Simulation summary

The (11-20) surface of Mg3Al2Se6 (R3) was studied in DFT (r2SCAN), where its surface energy equals 0.5 J/m2. the (100) Pb7S3Se4 surface (C2/m, #12) (8.6 Å thick) was studied in TM (remark: doubtful: it includes the strain energy of another functional's geometry), where its surface energy equals 0.5 J/m2. the (111) cubic F6FeKRb2 surface was studied in r2SCAN+U, where its surface energy equals 0.4 J/m2. The (100) surface of Y2Pd2Ga (P4/mbm) (11.2 Å film) was studied in PET-OMAD-S (machine-learned potential), where its surface energy equals 1.3 J/m2. the (10-10) delafossite CuGaO2 surface (R-3m, #166) (6.9 Å thick) was studied in r2SCAN+D4, where its surface energy equals 2.2 J/m2. the (130) Mg3Se2Te surface (Immm, #71) was studied in r2SCAN+rVV10, where its surface energy equals 0.5 J/m2. The (10-1) surface of Ti6N5 (C2/m) was studied in DFT (r2SCAN), where its surface energy equals 1.7 J/m2. Within DFT (r2SCAN), the (110) PtSnTe surface (P213, #198) (terminated by half a plane of Te over Pt2SnTe) is found to have a surface energy of 1.0 J/m2. the (110) HfN5Ti2V2 surface (I4/mmm, #139) (4.2 Å thick) was studied in DFT (PBEsol), where its surface energy equals 1.4 J/m2. The (111) surface of Zr3Al2SiN (Fd-3m) was studied in DFT (r2SCAN), where its surface energy equals 1.4 J/m2. Within DFT (r2SCAN), the (10-1) ordered In0.75Al0.25N surface (Cm, #8) is found to have a surface energy of 1.6 J/m2. the (011) AlAs2CdCs surface (Pnma, #62) was studied in r2SCAN+rVV10, where its surface energy equals 0.6 J/m2. Within DFT (r2SCAN), the (103) surface of Co5SiB2 (I4/mcm) is found to have a surface energy of 2.5 J/m2. Within DFT (r2SCAN), the (100) CdSn4Te5 surface (I4/m, #87) (9.8 Å thick) (remark: doubtful: it includes the strain energy of another functional's geometry) is found to have a surface energy of 0.2 J/m2. the (0001) Co27Cr3Pt10 surface (P-6m2, #187) was studied in DFT (r2SCAN), where its surface energy equals 2.1 J/m2. Within DFT (PBEsol), the (010) surface of Y2Pd (Pnma) is found to have a surface energy of 1.1 J/m2. The (001) surface of Mn2FeCoP2 (Pmc21) was studied in DFT (r2SCAN), where its surface energy equals 1.9 J/m2. Within PET-OMAD-S (machine-learned potential), the (010) surface of TiSn2 (Fddd) (9.7 Å film) is found to have a surface energy of 1.1 J/m2. Within DFT (r2SCAN), the (11-22) surface of YTiTaO6 (P312) is found to have a surface energy of 1.1 J/m2. Within N12, the (110) HfMoO4 surface (I41/amd, #141) (7.0 Å thick) (remark: doubtful: it includes the strain energy of another functional's geometry) is found to have a surface energy of 1.3 J/m2. Within r2SCAN+rVV10, the (10-10) Bi2Sc3Se surface (P63/mmc, #194) is found to have a surface energy of 0.9 J/m2. the (10-11) TcTiZr surface (P3m1, #156) was studied in DFT (PBEsol), where its surface energy equals 2.3 J/m2.